UH2Br in R-3m by r²SCAN+rVV10 -> energy above hull 6 meV/atom, cohesive energy 3.95 eV/atom, density 7.90 g/cm³, formation energy with spin-orbit coupling -0.889 eV/atom